Simulation summary

## MgPd2Au (C2/m, No. 12)
SG4 results
unit cell volume (Z = 2): 123.8 Å³

## KHgAs (P6_3/mmc, No. 194)
SevenNet-l3i5 (machine-learned potential) results
unit cell volume (Z = 2): 190.1 Å³